Computed values

Compound, Symmetry, System, Method, Remark, Result, observed
orthorhombic RuB2(001) covered by tetragonal Ti5Te4(110), -, -, r2SCAN+rVV10, -, W_sep 2.08 J/m2; shortest interfacial contact distance 2.30 Å; junction contact potential 0.20 eV, -
hexagonal CdSe(10-10)/tetragonal Sr3SiO5(101) heterointerface, -, -, r2SCAN+rVV10 with HSE06 band edges, -, VBO (CdSe relative to Sr3SiO5) 1.32 eV; CBO (CdSe relative to Sr3SiO5) -2.84 eV, -
BaBiRuO6, P312, at 300 K, DFT (r2SCAN), -, κ_lat (a axis) 4.2 W m⁻¹ K⁻¹; b-axis lattice thermal conductivity 4.2 W m⁻¹ K⁻¹; lattice thermal conductivity along the c axis 2.8 W m⁻¹ K⁻¹, -
KCl5, "Cm, monoclinic", -, r2SCAN+rVV10 shifted to the HSE06 gap, -, b-axis refractive index at 589 nm 1.53; n(589 nm) at 9° from c 1.91; 589 nm index of refraction with vibration direction approximately normal to (100) 2.24, -
ZnLa6Ge2S14, "P3, trigonal", -, DFT (r2SCAN), -, ratio of bulk to shear moduli (K/G) 2.08; longitudinal sound velocity 4.78 km/s; shear-wave speed c_s 2.58 km/s; mean sound speed 2.88 km/s; Debye temperature 299 K; minimum lattice contribution to the thermal conductivity 0.67 W m⁻¹ K⁻¹, -
zinc selenogallate, "P-42m, tetragonal", N dopant on a Se site (N_Se), r2SCAN with HSE06 band edges, further charges may be stable, "zero-phonon line for electron capture in charge state 0 1.32 eV; reorganisation energy λ for electron capture by a centre of charge 0 0.41 eV; mean phonon energy E_ph for capture of an electron by the 0 charge state 31 meV; Huang–Rhys factor S (lower bound, electron capture, q = 0) 13.5; classical nonradiative multiphonon (NMP) barrier for electron capture in charge state 0 0.49 eV; PL band maximum ħω_max for radiative capture of a CBM electron in charge state 0 0.90 eV", -
CuTi5, "Cmmm, orthorhombic", "Li dopant on a Cu site (Li_Cu), 1 in 6", DFT (r2SCAN), -, DOS near E_F (about ±0.4 eV) 1.372 states/eV per atom, -
TlAuI4, "C2/m, monoclinic", at 1 GPa, DFT (r2SCAN), -, median optical transition energy 2.149 eV, -
monoclinic gallium sesquisulfide, -, "Cr dopant on a Ga site (Cr_Ga), site 4a at 0.16 0.4 0.49, in the growth that favours it most", r2SCAN with HSE06 band edges, -, E_form at the VBM (q = +1) 0.92 eV; E_form at the VBM (q = 0) 1.55 eV; E_form at the VBM (q = -1) 3.20 eV; E_form at the VBM (q = -2) 6.01 eV; E_form at the VBM (q = -3) 9.60 eV, -
Gd2SiI2, "P-3m1, trigonal", -, DFT (r2SCAN), -, net magnetization 0.00 Bohr magnetons per atom, -
bulk 2H-molybdenum(IV) sulfide, -, "interstitial Ni diffusion, net charge 0", CCSD(T) embedded in RPA+, "The program warned of gap_may_close; The region's orbitals weren't clearly set apart from the rest in both structures, so the two regions may not be alike; It changes RPA+ by unusually much, and no larger region or basis confirmed that; The program warned of embedding_orbital_count_uncertain and gap_may_close; this method missed its lab check", migration energy barrier E_m within the (0 0 1) plane 1.43 eV, -
ordered Sc0.5In0.25Al0.25N, "Pm, monoclinic", "+2% uniaxial strain along [010], other dimensions held", DFT-PBEsol, -, "frequency of the lowest Γ-point optical mode (negative values denote imaginary frequencies) 117.7 1/cm; mean electronic dielectric constant ε_∞ 6.528; n_avg (long-wavelength limit, mean over directions) 2.555", -
yttrium orthoscandate, "P2_1/m, monoclinic", -, DFT (r2SCAN), -, frequency of the lowest Γ-point optical mode (negative values denote imaginary frequencies) 136.4 1/cm, -
Ni5Te2O12, "C2, monoclinic", -, r2SCAN+U shifted to the HSE06 gap, -, calculated absorption onset relative to the band gap 0.06 eV; energy at which direct absorption first reaches 10 per micrometre 2.66 eV; absorption coefficient at 589 nm from direct transitions 1.0 per μm; η_max of an ideal 0.5 μm thick solar cell (direct transitions only) 22.5 %, -
Sc6AsTe3S2, C2/m, -, DFT (r2SCAN), -, Im ε_inter at ħω = 0.5 eV 44; Im ε_inter at ħω = 0.75 eV 21; Im ε_inter at ħω = 1 eV 7.5; Im ε_inter at ħω = 1.25 eV 6.5; Im ε_inter at ħω = 1.5 eV 9.8; Im ε_inter at ħω = 2 eV 11, -
copper(II) tantalate (1 0 0) surface, "P-1, triclinic", 10.9 Å film, PBEsol+DMFT, not the ground state, calculated energy band gap 3.15 eV, bulk CuTa2O6 (phase not stated): band gap = 2.4 eV